Calculated properties

formula  symmetry  functional  computed energy gap including spin-orbit interaction [eV]
La<sub>5</sub>Ir<sub>2</sub>Ag  I4/mcm  DFT (r2SCAN)  0.00